DFT results

[r²SCAN+SOC] Sn3SeS2 (P-3m1), electrons (remark: The undoped crystal's own electrons and holes change the coefficient by 10 μV/K or more up to 10¹⁸ per cm³ at 300 K, up to 10¹⁹ at 600 K and up to 10²⁰ at 900 K, and the second set's often at heavier doping and lower temperature too. Those values hang on the gap, and on giving electrons and holes the same relaxation time. r2SCAN usually makes a gap too narrow. HSE06 gives these bands a gap of 0.16 eV): Seebeck coefficient S at T = 900 K and doping concentration 1e+18 cm⁻³ = -20 μV K⁻¹, Seebeck coefficient S at T = 900 K and doping concentration 1e+19 cm⁻³ = -40 μV K⁻¹, Seebeck coefficient S at T = 900 K and doping concentration 1e+20 cm⁻³ = -145 μV K⁻¹, Seebeck coefficient S at T = 900 K and doping concentration 1e+21 cm⁻³ = -82 μV K⁻¹
[r²SCAN+SOC] Li3AuO3 (P42/mnm), electrons: Seebeck coefficient S at T = 900 K and doping concentration 1e+18 cm⁻³ = -775 μV K⁻¹, Seebeck coefficient S at T = 900 K and doping concentration 1e+19 cm⁻³ = -576 μV K⁻¹, Seebeck coefficient S at T = 900 K and doping concentration 1e+20 cm⁻³ = -378 μV K⁻¹, Seebeck coefficient S at T = 900 K and doping concentration 1e+21 cm⁻³ = -185 μV K⁻¹
[r²SCAN+SOC] laurionite-type lead iodide hydroxide, hole carriers: Seebeck coefficient S at T = 900 K and doping concentration 1e+18 cm⁻³ = 789 μV K⁻¹, Seebeck coefficient S at T = 900 K and doping concentration 1e+19 cm⁻³ = 590 μV K⁻¹, Seebeck coefficient S at T = 900 K and doping concentration 1e+20 cm⁻³ = 394 μV K⁻¹, Seebeck coefficient S at T = 900 K and doping concentration 1e+21 cm⁻³ = 208 μV K⁻¹
[r²SCAN+SOC] ZnBeGe2N4 (I-4, No. 82), hole carriers: Seebeck coefficient S at T = 900 K and doping concentration 1e+18 cm⁻³ = 792 μV K⁻¹, Seebeck coefficient S at T = 900 K and doping concentration 1e+19 cm⁻³ = 594 μV K⁻¹, Seebeck coefficient S at T = 900 K and doping concentration 1e+20 cm⁻³ = 398 μV K⁻¹, Seebeck coefficient S at T = 900 K and doping concentration 1e+21 cm⁻³ = 215 μV K⁻¹